First-principles data

According to DFT-LDA, monoclinic ZnCdHgS3 in Cc (remark: doubtful: it includes the strain energy of another functional's geometry) has an energy of mixing from Cd2HgS3 and Zn2HgS3 in the Cmc21 structure of 2.083 meV/atom.